With r²SCAN, we obtain for Sr4PdGa (C2/c) a plasma frequency of 1.83 eV, a rms Fermi velocity of 2.89 ×10⁵ m/s, a resistivity times mean free path of 45.7 ×10⁻¹⁶ Ω m², a lowest plasma frequency of 1.71 eV, a highest plasma frequency of 1.97 eV and a resistivity times mean free path along best axis of 40.9 ×10⁻¹⁶ Ω m².

With r²SCAN, we obtain for Pd2Au2Sn (Imma) a plasma frequency of 6.01 eV, a rms Fermi velocity of 7.79 ×10⁵ m/s, a resistivity times mean free path of 11.3 ×10⁻¹⁶ Ω m², a lowest plasma frequency of 5.31 eV, a highest plasma frequency of 6.81 eV and a resistivity times mean free path along best axis of 9.37 ×10⁻¹⁶ Ω m².

Calculations on Pd4Au3 (Immm) with r²SCAN yield a plasma frequency of 5.37 eV, a rms Fermi velocity of 4.18 ×10⁵ m/s, a resistivity times mean free path of 9.68 ×10⁻¹⁶ Ω m², a lowest plasma frequency of 4.71 eV, a highest plasma frequency of 5.81 eV and a resistivity times mean free path along best axis of 7.03 ×10⁻¹⁶ Ω m².

With r²SCAN, we obtain for Ti3Ru2Rh (P4/mmm, tetragonal) a plasma frequency of 4.07 eV, a rms Fermi velocity of 4.17 ×10⁵ m/s, a resistivity times mean free path of 13.0 ×10⁻¹⁶ Ω m², a lowest plasma frequency of 3.38 eV, a highest plasma frequency of 4.38 eV and a resistivity times mean free path along best axis of 11.2 ×10⁻¹⁶ Ω m².

With r²SCAN, we obtain for Zr4CuGa3 (Pmm2) a plasma frequency of 3.48 eV, a rms Fermi velocity of 3.14 ×10⁵ m/s, a resistivity times mean free path of 13.4 ×10⁻¹⁶ Ω m², a lowest plasma frequency of 2.51 eV, a highest plasma frequency of 4.47 eV and a resistivity times mean free path along best axis of 8.41 ×10⁻¹⁶ Ω m².

With r²SCAN, we obtain for ScAgGe (P-6m2, hexagonal) a plasma frequency of 1.56 eV, a rms Fermi velocity of 3.38 ×10⁵ m/s, a resistivity times mean free path of 83.3 ×10⁻¹⁶ Ω m², a lowest plasma frequency of 0.99 eV, a highest plasma frequency of 1.77 eV and a resistivity times mean free path along best axis of 68.5 ×10⁻¹⁶ Ω m².

With r²SCAN, we obtain for Pd2Pt5Ga (Pbam, orthorhombic) a plasma frequency of 3.57 eV, a rms Fermi velocity of 2.65 ×10⁵ m/s, a resistivity times mean free path of 12.5 ×10⁻¹⁶ Ω m², a lowest plasma frequency of 2.87 eV, a highest plasma frequency of 4.10 eV and a resistivity times mean free path along best axis of 10.5 ×10⁻¹⁶ Ω m².

With r²SCAN, we obtain for La4Co2Ag (Cmcm, orthorhombic) a plasma frequency of 2.15 eV, a rms Fermi velocity of 2.44 ×10⁵ m/s, a resistivity times mean free path of 28.2 ×10⁻¹⁶ Ω m², a lowest plasma frequency of 1.52 eV, a highest plasma frequency of 2.74 eV and a resistivity times mean free path along best axis of 18.0 ×10⁻¹⁶ Ω m².

Calculations on Pt5Ge (P-1, triclinic) with r²SCAN yield a plasma frequency of 5.10 eV, a rms Fermi velocity of 4.46 ×10⁵ m/s, a resistivity times mean free path of 9.48 ×10⁻¹⁶ Ω m², a lowest plasma frequency of 4.60 eV, a highest plasma frequency of 5.70 eV and a resistivity times mean free path along best axis of 8.11 ×10⁻¹⁶ Ω m².

With r²SCAN, we obtain for PuNi (Cmcm, orthorhombic) a plasma frequency of 4.01 eV, a rms Fermi velocity of 2.82 ×10⁵ m/s, a resistivity times mean free path of 11.1 ×10⁻¹⁶ Ω m², a lowest plasma frequency of 3.50 eV, a highest plasma frequency of 4.30 eV and a resistivity times mean free path along best axis of 10.2 ×10⁻¹⁶ Ω m².

With r²SCAN, we obtain for BaPt3AuGa (P-6m2, hexagonal) a plasma frequency of 4.48 eV, a rms Fermi velocity of 6.94 ×10⁵ m/s, a resistivity times mean free path of 17.8 ×10⁻¹⁶ Ω m², a lowest plasma frequency of 3.13 eV, a highest plasma frequency of 6.38 eV and a resistivity times mean free path along best axis of 9.72 ×10⁻¹⁶ Ω m².

Calculations on K3Tl2PaSe6 (C2/m, monoclinic) with r2SCAN+rVV10 yield a plasma frequency of 1.30 eV, a rms Fermi velocity of 2.93 ×10⁵ m/s, a resistivity times mean free path of 89.1 ×10⁻¹⁶ Ω m², a lowest plasma frequency of 0.17 eV, a highest plasma frequency of 1.67 eV and a resistivity times mean free path along best axis of 55.6 ×10⁻¹⁶ Ω m².

With r²SCAN, we obtain for MgZr2Zn6 (P6/mmm, hexagonal) a plasma frequency of 3.79 eV, a rms Fermi velocity of 5.21 ×10⁵ m/s, a resistivity times mean free path of 18.8 ×10⁻¹⁶ Ω m², a lowest plasma frequency of 3.29 eV, a highest plasma frequency of 4.64 eV and a resistivity times mean free path along best axis of 11.7 ×10⁻¹⁶ Ω m².

With r²SCAN, we obtain for CrUSe3 (Pnma) a plasma frequency of 0.84 eV, a rms Fermi velocity of 1.16 ×10⁵ m/s, a resistivity times mean free path of 87.9 ×10⁻¹⁶ Ω m², a lowest plasma frequency of 0.74 eV, a highest plasma frequency of 0.98 eV and a resistivity times mean free path along best axis of 70.0 ×10⁻¹⁶ Ω m².

With r²SCAN, we obtain for SrCaMg2 (P4/mmm, tetragonal) a plasma frequency of 5.01 eV, a rms Fermi velocity of 6.22 ×10⁵ m/s, a resistivity times mean free path of 13.1 ×10⁻¹⁶ Ω m², a lowest plasma frequency of 4.97 eV, a highest plasma frequency of 5.03 eV and a resistivity times mean free path along best axis of 13.0 ×10⁻¹⁶ Ω m².

Calculations on Ca5Ag2Sn5 (C2/m, monoclinic) with r²SCAN yield a plasma frequency of 3.41 eV, a rms Fermi velocity of 5.53 ×10⁵ m/s, a resistivity times mean free path of 25.2 ×10⁻¹⁶ Ω m², a lowest plasma frequency of 3.35 eV, a highest plasma frequency of 3.53 eV and a resistivity times mean free path along best axis of 23.9 ×10⁻¹⁶ Ω m².

Calculations on LaRu2 (P6_3/mmc, hexagonal) with r²SCAN yield a plasma frequency of 3.62 eV, a rms Fermi velocity of 3.26 ×10⁵ m/s, a resistivity times mean free path of 13.7 ×10⁻¹⁶ Ω m², a lowest plasma frequency of 3.49 eV, a highest plasma frequency of 3.68 eV and a resistivity times mean free path along best axis of 12.6 ×10⁻¹⁶ Ω m².

Calculations on Sr3Cu4Ga4 (Immm, orthorhombic) with r²SCAN yield a plasma frequency of 4.22 eV, a rms Fermi velocity of 5.32 ×10⁵ m/s, a resistivity times mean free path of 15.3 ×10⁻¹⁶ Ω m², a lowest plasma frequency of 2.81 eV, a highest plasma frequency of 4.96 eV and a resistivity times mean free path along best axis of 11.2 ×10⁻¹⁶ Ω m².

With r²SCAN, we obtain for PdPt7Cu4 (P-3m1, trigonal) a plasma frequency of 6.89 eV, a rms Fermi velocity of 5.24 ×10⁵ m/s, a resistivity times mean free path of 6.66 ×10⁻¹⁶ Ω m², a lowest plasma frequency of 4.71 eV, a highest plasma frequency of 7.75 eV and a resistivity times mean free path along best axis of 5.32 ×10⁻¹⁶ Ω m².

Calculations on Fe5Rh6Zn (Immm, orthorhombic) with r²SCAN yield a plasma frequency of 4.71 eV, a rms Fermi velocity of 4.43 ×10⁵ m/s, a resistivity times mean free path of 15.7 ×10⁻¹⁶ Ω m², a lowest plasma frequency of 4.62 eV, a highest plasma frequency of 4.84 eV and a resistivity times mean free path along best axis of 13.5 ×10⁻¹⁶ Ω m².

Calculations on Mn3ZnC (Pm-3m, cubic) with r²SCAN yield a plasma frequency of 3.88 eV, a rms Fermi velocity of 4.39 ×10⁵ m/s, a resistivity times mean free path of 15.3 ×10⁻¹⁶ Ω m² and a spin polarisation of current of 38 %.

Calculations on MgNbMn4 (F-43m, cubic) with r²SCAN yield a plasma frequency of 2.32 eV, a rms Fermi velocity of 2.33 ×10⁵ m/s and a resistivity times mean free path of 23.2 ×10⁻¹⁶ Ω m².

Calculations on ZrMnSn (P6_3/mmc, hexagonal) with r²SCAN yield a plasma frequency of 3.62 eV, a rms Fermi velocity of 3.72 ×10⁵ m/s, a resistivity times mean free path of 15.4 ×10⁻¹⁶ Ω m², a lowest plasma frequency of 2.87 eV, a highest plasma frequency of 4.77 eV and a resistivity times mean free path along best axis of 9.26 ×10⁻¹⁶ Ω m².

Calculations on NiIr5S8 (F-43m, cubic) with r²SCAN yield a plasma frequency of 2.91 eV, a rms Fermi velocity of 3.22 ×10⁵ m/s and a resistivity times mean free path of 19.7 ×10⁻¹⁶ Ω m².